Simulation summary

r2SCAN meta-GGA run on GaGe₂Bi in I-42d, (110) slab, 10.6 Å thick finished: E_vac − E_F = 4.33 eV
r2SCAN meta-GGA run on V₂PdPt₃ in Pmm2, (001) slab, Pd termination above V finished: E_vac − E_F = 4.65 eV
r2SCAN meta-GGA run on SrPtGe in P2₁3, (111) slab, Sr termination above Ge finished: E_vac − E_F = 3.52 eV
r2SCAN meta-GGA run on ScMn₆Ge₆ in P6/mmm, (0001) slab, Ge termination above 3 Mn finished: E_vac − E_F = 4.59 eV
r2SCAN meta-GGA run on GdPd₂Ge₂ in I4/mmm, (001) slab, Gd termination above Ge finished: E_vac − E_F = 2.76 eV
r2SCAN meta-GGA run on Cu5Sn2S7 in C2, (001) surface, ending in half a plane of Cu over S finished: E_vac − E_F = 5.64 eV
r2SCAN meta-GGA run on Zr6AlAs2, (10-10) film, about 13 Å thick (on the ordered crystal's own axes), with Hf for the outermost Zr finished: E_vac − E_F = 3.68 eV
r2SCAN meta-GGA run on MgPtTeO₆ in P4₂nm, (110) slab finished: E_vac − E_F = 7.05 eV
HSE06 hybrid DFT run on Mn₂Fe₅ in P-1, (001) slab, 12.3 Å thick finished: E_vac − E_F = 3.78 eV
r2SCAN meta-GGA run on Ta₃Ni₂Si in Fd-3m, (110) slab, half a layer of Ni termination above Ta₂Ni₂Si finished: E_vac − E_F = 4.22 eV
RPBE run on SrPd3P2 in C2/m, (20-1) surface finished: E_vac − E_F = 3.66 eV
r²SCAN+rVV10 run on CsAu2Cd2 in I4/mmm, (112) surface finished: E_vac − E_F = 3.04 eV